Formula, Space group, System, Theory, Remark, Result, measured
CdRhCo2C, P4/mmm, -, LDA, -, density of states within about 0.2 eV of the Fermi level 0.863 states/eV per atom; spin polarisation near the Fermi level -59.34 %; largest spin moment on one atom 0.482 μB, -
monoclinic SrBiCoRuO6, Pc, -, r2SCAN+U, -, mean Bader charge (Sr) 1.64 e; mean Bader charge (Bi) 1.93 e; mean Bader charge (Co) 1.45 e; mean Bader charge (Ru) 2.05 e; mean Bader charge (O) -1.18 e, -
orthorhombic ScPtGa(2 1 0) surface, Pnma, "Pt-terminated, with Sc beneath", r²SCAN, -, surface energy 1.39 J/m², -
Sn2OF5, C2/m, at 300 K, r²SCAN, -, lattice thermal conductivity (a) 1.4 W/(m K); lattice thermal conductivity (b) 1.5 W/(m K); lattice thermal conductivity (c) 1.1 W/(m K), -
hcp Al, P63/mmc, -1.6% uniaxial strain along [0001], HISS, -, "mean Fermi velocity 17.03 10⁵ m/s; uniaxial stress, positive in tension -1.591 GPa", -
K2SmHoTe4, P2/m, -, r2SCAN+rVV10, -, distance to the next valence band 0.00 eV, -
monoclinic GaAlCrF6, C2, -, r2SCAN+U, -, bulk modulus 32 GPa, -
α-NaFeO2-type SrHfN2, R-3m, electrons, r2SCAN+SOC, "The undoped crystal's own electrons and holes change the coefficient by 10 μV/K or more up to 10¹⁸ per cm³ at 600 K and up to 10¹⁹ at 900 K, and the second set's often at heavier doping and lower temperature too. Those values hang on the gap, and on giving electrons and holes the same relaxation time. r2SCAN usually makes a gap too narrow. HSE06 gives these bands a gap of 1.13 eV", Seebeck coefficient at 900 K (doping 1e+18 per cm³) -280 μV/K; Seebeck coefficient at 900 K (doping 1e+19 per cm³) -384 μV/K; Seebeck coefficient at 900 K (doping 1e+20 per cm³) -217 μV/K; Seebeck coefficient at 900 K (doping 1e+21 per cm³) -74 μV/K, -
Ca3GaN, Pm-3m, -, r²SCAN, -, reflectance (450 nm) 15 %; reflectance (550 nm) 24 %; reflectance (633 nm) 26 %; reflectance (650 nm) 26 %, -
Ca2MnAs2, Cmc21, -, HSE06, -, calculated band gap 1.76 eV, -
orthorhombic Ba3SnO, Imma, -, r2SCAN+SOC, "The undoped crystal's own electrons and holes change the coefficient by 10 μV/K or more up to 10¹⁹ per cm³ at 300 K, up to 10²⁰ at 600 K and up to 10²⁰ at 900 K, and the second set's often at heavier doping and lower temperature too. Those values hang on the gap, and on giving electrons and holes the same relaxation time. r2SCAN can close a real gap", undoped conductivity over relaxation time (300 K) 1.8 ×10¹⁸ per Ω m s; undoped conductivity over relaxation time (600 K) 4.6 ×10¹⁸ per Ω m s; undoped conductivity over relaxation time (900 K) 7.8 ×10¹⁸ per Ω m s, -
triclinic K4InO3, P-1, -, r²SCAN, -, "electrons per atom (filled shells, O 2p) 5.2; band centre from the valence band top (filled shells, O 2p) -1.52 eV", -
triclinic C15H16O4S, P-1, -, r2SCAN+rVV10, -, field gradient Vzz (S) 7.79 ×10²¹ V/m²; field gradient's asymmetry (S) 0.12; quadrupole coupling size (S) 13.1 MHz; highest NQR line (S) 6.55 MHz, -
monoclinic VAu4, C2/m, "biaxial ε∥ = -1.6%, (001) plane", PBEsol+DMFT, -, largest lasting moment of a d shell in the paramagnet 2.565 μB; largest instantaneous moment of a d shell 2.960 μB, -
Zr4CSb2As, P-3m1, "(11-20) surface, 5.4 Å film", PBEsol, -, surface energy 1.63 J/m², -
monoclinic Ag3InF7, Cm, -, r2SCAN+rVV10, -, bulk modulus 63 GPa, -
orthorhombic NdAuAs2, Pnma, -, r²SCAN, -, bulk modulus 73 GPa, -
monoclinic Rb3Sn2(SO4)2Cl3, C2/m, -, r²SCAN, -, mean electron effective mass 1.30 electron masses, -
tetragonal YRu2RhB, P4/mmm, -, r²SCAN, -, formation energy -0.48 eV per atom, -
rhombohedral La8Rh3IrAu4, R-3m, -, r²SCAN, -, plasma frequency 3.34 eV; rms Fermi velocity 5.06 ×10⁵ m/s; resistivity times mean free path 24.0 ×10⁻¹⁶ Ω m²; lowest plasma frequency 3.16 eV; highest plasma frequency 3.69 eV; resistivity times mean free path along best axis 19.5 ×10⁻¹⁶ Ω m², -
beta-PbO2, P42/mnm, -, revPBE+D3, -, lattice constant a 5.031 Å; lattice constant c 3.444 Å, "a = 4.93, c = 3.37 Å (rutile)"
tetragonal CrNi6Ir, I4/mmm, -, r²SCAN, -, states at the Fermi level 1.28 per eV per atom, -
Pd6GaSn, P4/mmm, -, r²SCAN, -, "electrons per atom (filled shells, Pd 4d) 9.3; band centre from the Fermi level (filled shells, Pd 4d) -2.65 eV; electrons per atom (filled shells, Ga 4s) 1.2; band centre from the Fermi level (filled shells, Ga 4s) -6.30 eV; electrons per atom (filled shells, Ga 4p) 1.9; band centre from the Fermi level (filled shells, Ga 4p) -3.78 eV", -
tetragonal PuIn2Bi, P4/mmm, -, r2SCAN+rVV10, -, nearest neighbours (In–In) 3.28 Å; nearest neighbours (Pu–Bi) 3.28 Å, -